Simulation summary

Q: What does DFT-r2SCAN give for Cs2CoMnS4 in Fddd?
A: The mean combined spin moment of each Co atom and the polarization it induces is 3.3 μ_B and the mean combined spin moment of each Mn atom and the polarization it induces is 3.3 μ_B.

Task: estimate the DFT-r2SCAN result for OsO<sub>3</sub> in Pm-3m.
Answer: modulus of rigidity 130 GPa and elastic modulus 333 GPa

Q: What does WC give for In<sub>3</sub>Ru<sub>2</sub>Ti<sub>3</sub> in P-62m (remark: doubtful: it includes the strain energy of another functional's geometry)?
A: The formation energy is -0.35 eV per atom.

Task: estimate the r2SCAN+U result for PdCoMgO<sub>3</sub> in Imm2.
Answer: volumetric mass density 6.42 g/cm^3 and signed distance to the hull of all other phases (positive above) 215 meV atom⁻¹

Q: What does r2SCAN+rVV10 give for CmH2I in R-3m?
A: The convex hull distance ΔE<sub>hull</sub> is 0.0 meV atom⁻¹, the cohesive energy is 3.55 eV per atom, the volumetric mass density is 8.41 g/cm^3, the total magnetic moment is 0.00 μB per formula unit and the energy of formation including the spin-orbit interaction is -0.966 eV per atom.

Task: estimate the r2SCAN, from the optical spectrum result for GaNb<sub>3</sub>C<sub>2</sub> in P6<sub>3</sub>/mmc.
Answer: Drude plasma frequency 2.54 eV

Q: What does r2SCAN with HSE06 band edges give for the Li<sub>i</sub> defect in Au<sub>2</sub>Se<sub>4</sub>O<sub>11</sub> in C2/c (remark: further charges may be stable)?
A: The unpaired electron number in the q = +1 state is 0.00 and the unpaired electron number in the q = 0 state is 1.

Task: estimate the DFT-r2SCAN result for Be<sub>32</sub>V<sub>2</sub>Ta<sub>7</sub>Mg<sub>2</sub>C<sub>26</sub> in P4/mmm.
Answer: volumetric mass density 6.01 g/cm^3, signed distance to the hull of all other phases (positive above) 30 meV atom⁻¹, cohesive energy 5.97 eV per atom and D(E<sub>F</sub>) 0.10 per eV per atom